Q: What does r2SCAN give for Na2O (Fm-3m)?
A: The 2p-projected electron count per O site in the occupied bands is 5.4 and the VBM-referenced center of mass of the occupied O 2p partial DOS is -0.42 eV.

Q: What does r²SCAN+U give for NiTcO2 (C2/m, #12)?
A: The 3d-projected electron count per Ni site in the occupied bands is 8.5, the DOS-weighted average of E − EF over occupied Ni 3d states is -3.14 eV, the 4d-projected electron count per Tc site in the occupied bands is 5.3, the DOS-weighted average of E − EF over occupied Tc 4d states is -4.35 eV, the 2p-projected electron count per O site in the occupied bands is 5.0 and the DOS-weighted average of E − EF over occupied O 2p states is -6.05 eV.

Q: What does r²SCAN+U give for FeSb4O12 (P1, #1)?
A: The 2p-projected electron count per O site in the occupied bands is 5.0 and the VBM-referenced center of mass of the occupied O 2p partial DOS is -2.41 eV.

Task: estimate the r2SCAN result for Zr5In4 (P6_3/mcm, #193).
Answer: 4d-projected electron count per Zr site in the occupied bands 3.1, DOS-weighted average of E − EF over occupied Zr 4d states -1.40 eV, 5s-projected electron count per In site in the occupied bands 1.1, DOS-weighted average of E − EF over occupied In 5s states -5.83 eV, 5p-projected electron count per In site in the occupied bands 2.3 and DOS-weighted average of E − EF over occupied In 5p states -2.25 eV